Compound; Symmetry; Theory; Remark; Result
AgInS2; Pna21; r²SCAN+rVV10; -; volume of the conventional unit cell (Z = 4) 388.2 Å³
triclinic C18H13BrS; P-1; r²SCAN+rVV10; -; volume of the conventional unit cell (Z = 2) 672.5 Å³
trigonal MnCo2; P-3m1; PET-OMat-S (machine-learned potential); -; volume of the conventional unit cell (3 atoms) 30.68 Å³
monoclinic Sc2Ti4C3; C2/m; PET-MAD-S 1.6 (machine-learned potential); -; volume of the conventional unit cell (Z = 2) 262.2 Å³
ZnCdAs8; P-1; r2SCAN meta-GGA; -; "volume of the conventional unit cell 232.9 Å³; number of formula units Z 1"
monoclinic Sr5Ga6O14; P2_1/c; r2SCAN meta-GGA; -; volume of the conventional unit cell (50 atoms) 727.0 Å³
ScSn3SbTe3; Pm-3m; r²SCAN+rVV10; -; "volume of the conventional unit cell 237.2 Å³; number of formula units Z 1"
Co3Al2Si3O12; Ia-3d; vdW-DF2; -; "volume of the conventional unit cell (160 atoms) 1610 Å³; volume per atom 10.06 Å³"
trigonal SrGaSiH; P3m1; r2SCAN meta-GGA; -; volume of the conventional unit cell (Z = 1) 74.92 Å³
Nb2W5; R-3m; HSE06 hybrid DFT; -; volume of the conventional unit cell (hexagonal axes, Z = 3) 342.2 Å³
Ni5GeAs; P4/mmm; r2SCAN meta-GGA; -; "volume of the conventional unit cell 83.44 Å³; number of atoms in the cell 7; volume per atom 11.92 Å³"
rhombohedral CsIrS2; R-3m; DFT (PBEsol); -; "volume of the conventional unit cell (hexagonal axes) 259.0 Å³; number of formula units Z 3"
cubic NbMo; Fd-3m; HSE06 hybrid DFT; -; "volume of the conventional unit cell (Z = 8) 261.8 Å³; volume per atom 16.36 Å³"
orthorhombic zirconium disilicide; Cmcm; r2SCAN meta-GGA; -; "volume of the conventional unit cell 201.0 Å³; number of atoms in the cell 12"
tetragonal CaCuSn; P4/nmm; r²SCAN+SOC; -; "volume of the conventional unit cell 139.2 Å³; number of formula units Z 2"
orthorhombic TaV3Pd4; Pmm2; MS0; -; "volume of the conventional unit cell 116.4 Å³; number of atoms in the cell 8"
monoclinic GaAl3As2PSb; Pm; HSE06 hybrid DFT; -; "volume of the conventional unit cell 190.6 Å³; number of atoms in the cell 8; volume per atom 23.82 Å³"
Zr6FeTeS; P-6; LAK; -; "volume of the conventional unit cell 184.7 Å³; number of atoms in the cell 9"
cubic Cd3ZnS4; P-43m; Stillinger-Weber (force field); -; "volume of the conventional unit cell 188.3 Å³; number of formula units Z 1; volume per atom 23.54 Å³"
tetragonal IrCuGe4; I4/mcm; r2SCAN meta-GGA; -; volume of the conventional unit cell (Z = 4) 456.5 Å³
AgAl3; P-6m2; EAM (force field); -; "volume of the conventional unit cell 67.31 Å³; number of atoms in the cell 4"
BaSrLaRuO6; F-43m; HSE06 hybrid DFT; not the ground state; "volume of the conventional unit cell 614.3 Å³; number of atoms in the cell 40"
monoclinic Hf2TaSe6; C2/m; r²SCAN+D3(BJ); -; "volume of the conventional unit cell 441.3 Å³; number of atoms in the cell 18"
monoclinic SnZnGe2N4; Cm; DFT (PBEsol); -; "volume of the conventional unit cell 213.6 Å³; number of formula units Z 2"
monoclinic Sr3IrO6; C2/m; HSE06 hybrid DFT; -; "volume of the conventional unit cell 296.5 Å³; number of atoms in the cell 20; volume per atom 14.82 Å³"
triclinic PbSn5SeS5; P1; r2SCAN meta-GGA; doubtful: it relaxed to a cell whose proportions differ from the given one's by over 8%; "volume of the conventional unit cell 321.2 Å³; number of formula units Z 1"
tetragonal DyFe8NiSi2; I4_1/amd; DFT (PBE); -; "volume of the conventional unit cell (48 atoms) 612.5 Å³; volume per atom 12.76 Å³"
monoclinic Mg16IrAs7N24; Pm; r²SCANh; -; volume of the conventional unit cell (Z = 1) 576.0 Å³
tetragonal MgZrCd; P4/nmm; AM05; -; "volume of the conventional unit cell (6 atoms) 125.9 Å³; volume per atom 20.99 Å³"
tetragonal NaInS2; I-42d; HSEsol+SOC; -; "volume of the conventional unit cell 415.0 Å³; number of formula units Z 4"
La2Pd3Ge4Si; P-4m2; r2SCAN meta-GGA; -; "volume of the conventional unit cell 195.2 Å³; number of atoms in the cell 10"
hexagonal yttrium sesquioxide; P-3m1; PET-OMAD-S (machine-learned potential); -; volume of the conventional unit cell (Z = 1) 66.17 Å³